Al3 N4 Sc1 [Amm2] was studied in r2SCAN, where its largest principal value of the r2SCAN BTE lattice thermal conductivity tensor at room temperature equals 117.45 W m⁻¹ K⁻¹.

Within r2SCAN, Be1 Hg2 Te3 [Cc] (temperature: 300) is found to have a largest principal value of the r2SCAN BTE lattice thermal conductivity tensor at room temperature of 0.85 W m⁻¹ K⁻¹, a direction-averaged phonon thermal conductivity of the isotopically pure crystal at room temperature from the Boltzmann transport equation with r2SCAN of 0.75 W m⁻¹ K⁻¹, a four-phonon scattering fraction for heat-carrying modes at room temperature from the Boltzmann transport equation with r2SCAN of 30.9 %, a phonon mean free path at which the normalized cumulative κL reaches 0.5 (BTE with r2SCAN, T = 300 K) of 73.9 nm, a r2SCAN-BTE κl ∥ a at room temperature of 0.72 W m⁻¹ K⁻¹ and a lattice thermal conductivity along the b axis at room temperature (BTE, r2SCAN) of 0.71 W m⁻¹ K⁻¹.